Computed values

crystal & symmetry & functional & energy separation between the two highest valence bands [eV] \\
\hline
C$_{8}$H$_{18}$Si$_{2}$ & No. 14 & r2SCAN+rVV10 & 0.00 \\
AlBeFeV & No. 216 & r²SCAN & 0.00 \\